crystal & symmetry & theory & result \\
\hline
Cs$_3$BP$_2$ & C2/c & PET-OMat-S (machine-learned potential) & unit cell volume 918.5 Å³; number of atoms in the cell 24 \\
cristobalite-like germanium(IV) selenide & I-42d & r²SCAN+rVV10 & unit cell volume (12 atoms) 323.6 Å³; volume per atom 26.97 Å³ \\
MoNiP2 & P-3m1 & PBEsol & unit cell volume 52.50 Å³; number of atoms in the cell 4 \\
ZnAg$_2$SiTe$_4$ & I-4 & r2SCAN & unit cell volume (Z = 2) 477.8 Å³ \\
face-centered cubic titanium & - & EAM (force field) & unit cell volume 71.69 Å³; number of atoms in the cell 4 \\
Mo$_5$Ta$_3$ & Im-3m & PET-OMat-S (machine-learned potential) & unit cell volume 265.4 Å³; number of atoms in the cell 16; volume per atom 16.59 Å³ \\
magnesium metastannate & P4mm & rev-vdW-DF2 & unit cell volume 69.50 Å³; number of atoms in the cell 5; volume per atom 13.90 Å³ \\
Ga$_2$CuInO$_4$ & P-6m2 & PBEsol & unit cell volume 95.50 Å³; number of atoms in the cell 8 \\
Al$_3$TiN$_4$ & P-43m & rVV10 & unit cell volume 90.20 Å³; number of formula units Z 1 \\
Cr$_3$Nb$_2$N$_5$ & P-6m2 & PET-OMat-S (machine-learned potential) & unit cell volume 93.99 Å³; number of formula units Z 1 \\
CuO & P42/mmc & PBEsol & unit cell volume (Z = 2) 42.84 Å³ \\
PtTiTe$_4$ & P2/m & r²SCAN+D3(BJ) & unit cell volume 161.0 Å³; number of formula units Z 1; volume per atom 26.84 Å³ \\
AlNi$_2$Mo & P4/mmm & SCAN+rVV10 & unit cell volume 48.24 Å³; number of atoms in the cell 4 \\
Ir$_3$Ca$_5$S$_{12}$ & P-62m & r2SCAN & unit cell volume (20 atoms) 406.3 Å³ \\
In4TeSeS2 & No. 160 & PET-MAD-S 1.6+D3(BJ) (machine-learned potential) & unit cell volume (hexagonal axes) 698.3 Å³; number of formula units Z 3 \\
Ni$_2$CoSi$_6$ & P-3m1 & PBEsol & unit cell volume (9 atoms) 114.5 Å³; volume per atom 12.72 Å³ \\